Computed values

We ran r2SCAN+U on Mg2MnIrO6 in R3 and found that its volume is 10.1 Å3/atom. When ordered SrCaSi0.5Ge0.5 in Imma (under biaxial strain of +3% in the (001) plane) is calculated with PBEsol, the me* is 0.28 m0. We ran HSE06 on CoTa in R-3m and found that its net magnetic moment μ is 1.15 μB per atom. When interstitial H in Ca5Ge3O11 in P-1 is calculated with DD-RSH-CAM, the E(1+/1-) - E_VBM is 5.12 eV and the E_CBM - E(1+/1-) is 2.03 eV. When a neutral vacant O site (VO) in nickel tantalate in P4_2/mnm (μ_O at the O-rich limit) is calculated with r2SCAN+U, the ΔEf is 6.43 eV. We ran PBEsol on YMn2Sn2 in I4/mmm (on the lattice of YMn2Ge2) and found that its lowest zone-center optical phonon frequency (negative if imaginary) is 77.56 cm⁻¹. We ran HSE06 + SOC on holes in Ca2OTe in P4/nmm and found that its thermopower S with 1e+18 carriers/cm³ at 300 K is 513 μV K⁻¹, its thermopower S with 1e+19 carriers/cm³ at 300 K is 318 μV K⁻¹, its thermopower S with 1e+20 carriers/cm³ at 300 K is 142 μV K⁻¹ and its thermopower S with 1e+21 carriers/cm³ at 300 K is 33 μV K⁻¹. We ran r2SCAN on InHBr in C2/m (remark: without LO-TO splitting) and found that its highest Γ-point phonon frequency is 4394 cm⁻¹.